Computed values

With DFT-r2SCAN, we obtain for YTaCo4B4 in P4/mmm an E_form of -0.47 eV/atom. Calculations on CaSnCl6 in C2/m with r2SCAN+rVV10 yield a Sn 5s orbital occupancy per atom of 1.0, a normalized first moment of the occupied Sn 5s projected density of states about the VBM of -7.89 eV, a Sn 5p orbital occupancy per atom of 1.7, a Cl 3p orbital occupancy per atom of 5.5 and a normalized first moment of the occupied Cl 3p projected density of states about the VBM of -1.37 eV. Calculations on Mg3Ga2Al in Ibam with DFT-r2SCAN yield an unscreened Drude plasma energy of 5.50 eV, a smallest principal Drude plasma energy ħω_p of 3.93 eV, a lowest plasmon energy of 13.10 eV, a −Re(ε)/Im(ε) at a wavelength of 633 nm of 0.10, a solar energy absorption of an opaque layer of 31 % and a visible transmittance T_vis at a film thickness of 10 nm of 8 %. Calculations on the LaVOSe2 (010) surface in C2/m (thickness t = 3.9 Å) with DFT-HSE06 yield a largest atomic spin magnetic moment of 1.929 μ_B. With r2SCAN+rVV10, we obtain for RbAuI2Br2 in P21/c an E_form of -0.76 eV/atom. With r2SCAN+U, we obtain for ScV2O6 in Cm a CBM effective mass of 9.70 m_0. Calculations on the Ag2TeCl6 (0001) surface in R-3 with the study of adsorption in HSE06 (starting from r2SCAN+rVV10's structures) yield a HSE06 adsorption energy of CO of -0.02 eV. Calculations on amorphous Hf0.49Zr0.29Al0.22O1.89 with r2SCAN+rVV10 (remark: a learned potential made the glass) yield a ρ of 7.20 g/cm^3.